Compound  Space group  System  Method  Remark  Computed energy gap [eV]  observed
NbW3Se5Te3  P3m1  -  r2SCAN+SOC  -  0.00  -
Ni0.25Zn0.75CO3  R-3c  random alloy  HSE06  -  5.36  -
KMoBr6  C2/c  -  r2SCAN+U+rVV10  -  0.00  -
orthorhombic Au2SnSeS2  Cmc21  -  HSE06  -  2.07  -
rhombohedral TaW2N3  R32  at the lattice parameters of TaV2N3  SCAN  -  0.00  -
orthorhombic CsAuZnTe2  Cmme  -  LDA  -  1.03  -
rhombohedral Sr3Ag2  R-3  -  r2SCAN  -  0.00  -
tetragonal InPuOTe2  P4/nmm  -  r2SCAN+rVV10  -  0.00  -
hexagonal AuGaGe  P63mc  -  HSE06  -  0.00  -
BaOsF6  R-3  -  HSE06  -  2.22  -
tetragonal ordered Mg0.5Cd0.5S  P4/mmm  -  r2SCAN  -  0.73  -
SrNiGe2  R-3m  -  HISS+SOC  -  0.00  -
cubic Sr4Nd4N2H7F7  F-43m  -  HSE06  4f levels left out  2.60  -
KLiTlBr3  P21/m  -  HSE06  -  4.42  -
ZnGa2S4  R-3m  -  HSE06  -  2.15  -
cubic ordered Sr0.5Ca0.5S  Fd-3m  -  r2SCAN  -  2.81  -
tetragonal Ta5Mo  P4/mmm  -  r2SCAN  -  0.00  -
orthorhombic SmInS3  Pnma  -  r2SCAN+rVV10  4f levels left out  1.18  -
tetragonal Cs6Te2S  I4/mmm  -  HSE06  -  2.67  -
CuAl0.125In0.875S2  I-42d  random solid solution  HSE06  -  1.38  -
tetragonal Ag2InGaPo4  I-4  -  HSE06+D3  -  0.00  -
monoclinic V5Mo7(100) surface  C2/m  6.5 Å thick film  HSE12s  -  0.00  -
monoclinic Ti2Au3Al  P2/m  -  r2SCAN  -  0.00  -
tetragonal RbIn5Te8  I-4m2  -  r2SCAN+rVV10  -  0.83  -
monoclinic ordered Sr0.5Ca0.5Ag2  Cm  -  HSE06  -  0.00  -
orthorhombic MoSe3  Cmcm  -  HISS  -  0.00  -
tetragonal BaAu3Ga  P4/nmm  -  r2SCAN  -  0.00  -
monoclinic ZnCrO4  C2/m  -  r2SCAN  -  2.45  -
monoclinic Li2GeSe3  Cc  -  HSE06  -  2.70  -
barite (BaSO4)  -  -  r2SCAN  -  7.01  -
RbInBi  P4/nmm  -  r2SCAN+rVV10  -  0.00  -
SnS  R3m  -  HSE06  -  0.27  SnS (orthorhombic, Pnma): band gap = 1.08 eV (single crystal, 300 K, indirect, optical absorption)